Calculated properties

formula & symmetry & method & maximum first-shell Al–neighbour separation r_max [Å] \\
\hline
Ag₅Pd₃Al & #44 & r2SCAN & 2.926 \\